| compound | space group | theory | average Bader volume of Na [Å³] | average Bader volume of Cu [Å³] | average Bader volume of Cr [Å³] | average Bader volume of Se [Å³] |
|---|---|---|---|---|---|---|
| CrCuNaSe3 | P21/m | r²SCAN | 10.0 | 12.6 | 10.6 | 30.6 |